{"formula": "HfNF", "sg": "P21/c", "xc": "r2SCAN", "vibrational free energy F_vib at T = 50 K [meV atom⁻¹]": 63, "vibrational free energy F_vib at T = 100 K [meV atom⁻¹]": 61, "vibrational free energy F_vib at T = 200 K [meV atom⁻¹]": 50, "vibrational free energy F_vib at T = 298 K [meV atom⁻¹]": 32, "vibrational free energy F_vib at T = 600 K [meV atom⁻¹]": -61, "vibrational free energy F_vib at T = 1000 K [meV atom⁻¹]": -241}